Calculated properties

Task: estimate the r²SCAN result for monoclinic Cs₂Tl₃F₅ (cesium thallium fluoride) in C2/m, No. 12.
Answer: volume of the unit cell 479.0 Å³ and number of atoms in the cell 20

Q: What does r²SCAN give for tetragonal Hf-Mn-Ir compound Hf₂MnIr in P4/mmm, No. 123?
A: The cell volume V (Z = 1) is 66.00 Å³ and the volume per atom is 16.50 Å³.

Task: estimate the r²SCAN result for rhombohedral Ba₂CuO₂Br in R3̄m, No. 166.
Answer: cell volume (hexagonal axes, Z = 3) 470.1 Å³ and volume per atom 26.11 Å³

Q: What does HSEsol give for CoTiO3 in R-3?
A: The unit cell volume (hexagonal axes, 30 atoms) is 299.4 Å³ and the volume per atom is 9.980 Å³.